Simulation summary

orthorhombic LaBi5 (#65)
functional: r²SCAN+rVV10
width of hyperbolic range: 0.00 eV
mean interband ε2 from 800 to 2500 nm: 66

tetragonal VWRu (#129)
functional: DFT (r2SCAN)
width of hyperbolic range: 0.00 eV
mean interband ε2 from 800 to 2500 nm: 64